Simulation summary

Eu2Sn3O8 [C2/m] was studied in DFT-r2SCAN, where its states at the Fermi level equals 0.46 per eV per atom.
Bi4 Sc1 Y2 Zr1 [P2/m] was studied in r2SCAN+rVV10, where its states at the Fermi level equals 0.34 per eV per atom.
Ag1 Cu1 Zn1 Zr1 [F-43m] was studied in DFT-r2SCAN, where its states at the Fermi level equals 0.33 per eV per atom.
Within DFT-r2SCAN, Fe3 N2 [Pbcm] is found to have a states at the Fermi level of 0.27 per eV per atom.
Within DFT-r2SCAN, Fe6 Sc1 Ti5 [Immm] is found to have a states at the Fermi level of 0.21 per eV per atom.
Co1 Cr1 Mn2 [Fm-3m] was studied in DFT-r2SCAN, where its states at the Fermi level equals 0.35 per eV per atom.
Within DFT-r2SCAN, Au4 Ga1 La5 [P4/mmm] is found to have a states at the Fermi level of 0.67 per eV per atom.
Within DFT-r2SCAN, Ga5 Re1 [Cmce] is found to have a states at the Fermi level of 0.22 per eV per atom.
Au1 O7 Y4 [C2/m] was studied in DFT-r2SCAN, where its states at the Fermi level equals 0.040 per eV per atom.
Mg2 Pd1 Zn5 [I4/mmm] was studied in DFT-r2SCAN, where its states at the Fermi level equals 0.29 per eV per atom.
Within DFT-r2SCAN, Ag1 Ca4 Zn3 [Pmm2] is found to have a states at the Fermi level of 0.69 per eV per atom.
Ni2 P4 Pd2 Ti3 [Pm] was studied in DFT-r2SCAN, where its states at the Fermi level equals 0.24 per eV per atom.
In1 Sn4 [Cmmm] was studied in DFT-r2SCAN, where its states at the Fermi level equals 0.48 per eV per atom.
Cu6 Fe1 S8 Sn1 [F-43m] was studied in DFT-r2SCAN, where its states at the Fermi level equals 0.56 per eV per atom.
Within DFT-r2SCAN, Au1 B2 Nb4 Sn1 [P-6m2] is found to have a states at the Fermi level of 0.46 per eV per atom.
Ba2Ag3BiSb4 [P-4m2] was studied in r2SCAN+rVV10, where its states at the Fermi level equals 0.19 per eV per atom.
ordered YAuGe0.5Si0.5 [P-6m2] was studied in DFT-r2SCAN, where its states at the Fermi level equals 0.38 per eV per atom.
Within DFT-r2SCAN, Cu1 Ge1 Pd1 [C2/m] is found to have a states at the Fermi level of 0.23 per eV per atom.
Within DFT-r2SCAN, Nb4C3As [P63/mmc] is found to have a states at the Fermi level of 0.24 per eV per atom.
Within DFT-r2SCAN, Pd2 Si2 U1 [I4/mmm] is found to have a states at the Fermi level of 0.66 per eV per atom.
Au2 Nb1 Pd2 [C2/m] was studied in DFT-r2SCAN, where its states at the Fermi level equals 0.37 per eV per atom.
Within DFT-r2SCAN, BaMg2CoH8 [P-3m1] is found to have a states at the Fermi level of 0.14 per eV per atom.
Within DFT-r2SCAN, Ca2Zn2Sn3 [Cmcm] is found to have a states at the Fermi level of 0.26 per eV per atom.
Within DFT-r2SCAN, YNi6Si4 [P-6m2] is found to have a states at the Fermi level of 0.50 per eV per atom.